DFT results

Crystal & Symmetry & Method & Result \\
\hline
D019 Co3Pt & P63/mmc & r²SCAN & vibrational free energy (50 K) 35 meV/atom; vibrational free energy (100 K) 32 meV/atom; vibrational free energy (200 K) 17 meV/atom; vibrational free energy (298 K) -9 meV/atom; vibrational free energy (600 K) -131 meV/atom; vibrational free energy (1000 K) -353 meV/atom \\
SnH2F4 & Cc & r²SCAN+rVV10 & field gradient Vzz (Sn) -23.2 ×10²¹ V/m²; field gradient's asymmetry (Sn) 0.37 \\
NaTa$_{11}$B$_4$Bi$_2$ & I$\bar{4}$m2, No. 119 & r²SCAN & magnetic moment 0.00 μB per atom \\
intermetallic Ti$_2$MnGa & P4/mmm, No. 123 & r²SCAN & shear modulus 42.7 GPa; Young's modulus 113 GPa; Poisson ratio 0.32; density 5.85 g/cm³; hydrostatic bulk modulus 103 GPa; universal anisotropy index 7.1 \\